CoTa (P4/mmm) / HSE12s (remark: doubtful: a missing or small moment may come from starting with too little spin, or none) / cell volume V (2 atoms): 27.69 Å³ / volume per atom: 13.85 Å³
AlMo2N (P6_3/mmc) / r2SCAN / cell volume V (8 atoms): 101.7 Å³